At the HSE06 with spin–orbit coupling level, holes in pyrite-type PtP2 (Pa-3) shows a peak τ-scaled power factor σS²/τ at 300 K of 28 ×10¹⁰ W/(m K² s), a peak τ-scaled power factor σS²/τ at 600 K of 72 ×10¹⁰ W/(m K² s) and a peak τ-scaled power factor σS²/τ at 900 K of 120 ×10¹⁰ W/(m K² s). At the DFT-r2SCAN level, Zr6PdIn (I4/mmm, #139) shows a hyperbolic bandwidth of 0.00 eV and a ⟨ε_2^inter⟩ (800–2500 nm) of 51. At the r2SCAN+rVV10 level, amorphous As30Ge30Te28Se12 (remark: a learned potential made the glass; this method failed its lab check; its conductivities tend to be low) shows an AF thermal conductivity at 600 K of 0.151 W/(m K). At the r2SCAN+rVV10 shifted to the HSE06 gap level, Ag3(AsF6)I2 (C2/m, #12) shows a refractive index n at 20° from [100] (λ = 589 nm) of 1.91, a refractive index n along [010] at λ = 589 nm of 1.97 and a n(589 nm) at 21° from c of 2.06. According to r2SCAN+rVV10, NaPtCl5 (C2/c) has an electron occupation of the 5d subshell per platinum atom of 8.0, a band center ε_5d − E_VBM of occupied Pt states of -4.11 eV, an electron occupation of the 3p subshell per chlorine atom of 5.4 and a band center ε_3p − E_VBM of occupied Cl states of -2.46 eV. According to DFT-r2SCAN, La2Pd3InSn4 (P-4m2, #115) has a main component V_zz of the EFG tensor at La of 6.64 ×10²¹ V/m², a La-site field-gradient asymmetry parameter of 0.37, a magnitude of C_Q(La) of 33.1 MHz, a highest La NQR frequency of 6.99 MHz, a main component V_zz of the EFG tensor at In of -6.51 ×10²¹ V/m² and an In-site field-gradient asymmetry parameter of 0.00. At the DFT-r2SCAN level, La2ZnAl (P4/mmm) shows an atomic volume of 27.1 Å³ per atom. According to r2SCAN+U, a neutral oxygen monovacancy (V_O) in rock-salt manganese monoxide (Fm-3m, #225) (O-rich chemical potentials) has a total magnetic moment change ΔM of 0.0 μ_B. According to r2SCAN+rVV10, Tl(0001) on Na2O(110) (antifluorite structure) has an interfacial distance of 2.68 Å. According to r2SCAN+rVV10 shifted to the HSE06 gap, AuSbTe (C2/c, #15) has a refractive index at 589 nm approximately along c* of 4.46, a refractive index n at 6° from [100] (λ = 589 nm) of 4.11 and a refractive index n along [010] at λ = 589 nm of 4.57. At the DFT-HSE06 level, C12H15Cl3 (P-1, #2) shows a computed smallest direct band-gap energy E_g,dir of 4.40 eV and a computed band gap with SOC of 4.34 eV. According to DFT-HSE06, a neutral Ni-on-Al antisite (next to 9 Al and 3 Ni) in NiCuAl2 (Cm) (36-atom cell, from the pure elements) (remark: doubtful: it includes the strain energy of another functional's geometry) has a ΔE_f of -0.26 eV. At the DFT-r2SCAN level, YAuIn2 (I4/mmm) shows a bulk elastic modulus of 73 GPa. According to r2SCAN+rVV10, Cs3La2DyTe6 (C2/m, #12) has an effective mass of electrons of 0.53 m₀. At the r2SCAN+SOC level, NbWSiC3 (P3m1) (-0.8% biaxial strain in the (10-10) plane) shows a mean density of states in a window of roughly ±0.2 eV centred on E_F of 0.398 states/eV per atom, a total energy per atom referenced to zero strain of 2.288 meV/atom and an average in-plane normal stress (+ tensile, − compressive) of -3.719 GPa. At the DFT-r2SCAN level, In4NAs2Bi (R3m, #160) (keeping the In4NAs2Sb lattice) shows a softest optical mode frequency at q = 0 (negative if unstable) of 20.24 cm⁻¹. According to HSE06 with spin–orbit coupling, mobile electrons in Ba4Nb2O9 (P-3m1, #164) has a thermopower at 300 K for a doping level of 1e+18 cm⁻³ of -653 uV/K, a thermopower at 300 K for a doping level of 1e+19 cm⁻³ of -455 uV/K, a thermopower at 300 K for a doping level of 1e+20 cm⁻³ of -263 uV/K and a thermopower at 300 K for a doping level of 1e+21 cm⁻³ of -93 uV/K. According to r2SCAN+rVV10 with HSE06 band edges, LaCu2(0001) [P6/mmm] deposited on TiO2(101) [I4_1/amd] (remark: this method failed a lab check: a barrier's change between two metals on one substrate) has a Schottky barrier to the conduction band of 0.0355 eV and a Schottky barrier to the valence band of 3.56 eV. According to SevenNet-l3i5 (machine-learned potential), Ru4IrNiAl6 (P4mm, #99) has an elastic constant C44 of 45.51 GPa, a Voigt-Reuss-Hill Poisson ratio ν_VRH of 0.366, an isotropic aggregate V_P of 5.757 km s⁻¹, a shear sound speed (polycrystalline) of 2.644 km s⁻¹ and a Θ_D (elastic) of 372.5 K. At the DFT-r2SCAN level, MgBe2N2 (P63/mmc) shows a mass per unit volume of 3.04 g/cc, a ΔE vs. competing phases of 77 meV/atom and an atomization energy per atom of 4.91 eV atom⁻¹. At the DFT-r2SCAN level, AgIn2Ga2 (P4/mbm, #127) shows an unscreened Drude plasma energy of 7.57 eV, a lowest of the three principal unscreened plasma energies of 6.91 eV, a lowest plasmon frequency of 11.61 eV, a plasmonic figure of merit −ε′/ε″ at 633 nm of 1.5, a solar absorptance α_s (opaque) of 15 % and a VLT (10 nm film) of 14 %. According to DFT-HSE06, NbRu2Cu (Fm-3m, #225) has a bulk elastic modulus of 241 GPa. According to r2SCAN+rVV10 with HSE06 band edges, Ca4P2O(001) [I4/mmm] on CsH(100) [Fm-3m] has a valence band offset (Ca4P2O relative to CsH) of 1.87 eV and a conduction band offset (Ca4P2O relative to CsH) of 0.69 eV. According to DFT-r2SCAN, Hf3CP (Cmcm) has an unscreened Drude plasma energy of 3.36 eV, a lowest of the three principal unscreened plasma energies of 2.83 eV, a lowest plasmon frequency of 19.98 eV, a solar absorptance α_s (opaque) of 47 %, a VLT (10 nm film) of 28 % and a hyperbolic bandwidth of 0.00 eV. At the r2SCAN+rVV10 level, indium formate (C3H3InO6) (P6_3, #173) shows a closest H–C contact distance of 1.09 Å, a closest C–O contact distance of 1.26 Å and a closest In–O contact distance of 2.15 Å. At the DFT-r2SCAN level, Nb6RuIr (Pm-3, #200) shows an elastic constant C11 of 430 GPa, an elastic constant C12 of 126 GPa and an elastic constant C44 of 76.5 GPa. According to DFT-HSE06, Ti2Al (P6_3/mmc, #194) (remark: without LO-TO splitting) has a highest phonon wavenumber at q = 0 (without LO–TO splitting) of 369 cm⁻¹. At the r2SCAN+rVV10 level, CsAg3Se2 (010) (C2/m, #12) (CsAg3Se2-terminated, with CsAg3Se2 beneath) shows a direction-averaged surface stress (tensile positive) of 0.1 N/m. At the DFT-r2SCAN level, Sc4MgGa3 (R-3m) shows a σ_abs/V for a small spherical nanoparticle in water at λ = 400–700 nm of 14 μm²/μm³ and a σ_abs/V for a small spherical nanoparticle in water at λ = 700–1350 nm of 3.3 μm²/μm³. At the DFT-r2SCAN level, Sr2CrN3 (P-1, #2) shows an average self-force constant of Sr of 105 N/m, an average self-force constant of Cr of 637 N/m and an average self-force constant of N of 223 N/m. According to DFT-r2SCAN, Ti3Pd (P4/mmm, #123) has an atomic volume of 16.4 Å³ per atom. According to r2SCAN+DMFT at 600 K with a fixed double counting, paramagnetic, Mn6GaSiC2 (Fm-3m, #225) (double counting: fixed, bands: r2scan, kelvin: 600) has an energy gap from paramagnetic DMFT of 0.0 eV.